Within SevenNet-0 (machine-learned potential), Y3PBi2 (P-3m1) is found to have a volume of the unit cell of 169.3 Å³ and a number of atoms in the cell of 6. Within r²SCAN, ScTlSiS4 (P21) is found to have a unit cell volume of 327.5 Å³ and a number of formula units Z of 2. Ti2PbBaO6 (Fm-3m) was studied in PET-OMat-S (machine-learned potential), where its volume of the conventional unit cell (40 atoms) equals 512.8 Å³. Al2Au2Ni2ZrHf (P3m1) was studied in SCAN, where its cell volume V equals 127.6 Å³, its number of formula units Z equals 1 and its volume per atom equals 15.95 Å³. Within r²SCAN+D4, Hf4C2NCl2 (P-3m1) is found to have a unit cell volume of 136.2 Å³ and a number of formula units Z of 1. Within r²SCAN+U, GaCoF5 (C2/c) is found to have a unit cell volume (Z = 4) of 338.0 Å³. Pd2Li2Ge (R-3m) was studied in r²SCAN, where its unit cell volume (hexagonal axes, 15 atoms) equals 207.4 Å³. Within r²SCAN, Np2ClF6 (Immm) is found to have a volume of the conventional unit cell (Z = 2) of 279.5 Å³. ordered Ge0.25Si0.75 (C2/m) was studied in r²SCAN+rVV10, where its conventional cell volume equals 329.8 Å³, its number of atoms in the cell equals 16 and its volume per atom equals 20.61 Å³. Within SevenNet-0 (machine-learned potential), Ti5Cr (P-62m) (remark: doubtful: it relaxed to a cell whose proportions differ from the given one's by over 8%) is found to have a volume of the conventional unit cell (Z = 1) of 98.06 Å³. NbBSe (R-3m) was studied in r²SCAN+D3(BJ), where its unit-cell volume (hexagonal axes) equals 269.1 Å³ and its number of atoms in the cell equals 18. CoLiN (Pnma) was studied in r²SCAN+rVV10, where its volume of the conventional unit cell equals 118.8 Å³ and its number of formula units Z equals 4. Within rev-vdW-DF2, GaAlTe3 (Cmc21) is found to have a cell volume (20 atoms) of 589.8 Å³. Within GGA-PBE, Cu4YLi (F-43m) is found to have a unit cell volume of 369.2 Å³ and a number of atoms in the cell of 24. Within HSE03, Ca3SiO (Pm-3m) is found to have a unit cell volume of 104.5 Å³, a number of formula units Z of 1 and a volume per atom of 20.89 Å³. Within r²SCAN, Al2CoRh3Ni2 (Fmmm) (remark: doubtful) is found to have a unit cell volume (32 atoms) of 400.0 Å³.